| Compound | Symmetry | Method | γ (r2SCAN) [mJ/(mol K²)] |
|---|---|---|---|
| intermetallic BaZnAl<sub>3</sub> | I4mm | r2SCAN with the coupling to phonons | 5.54 |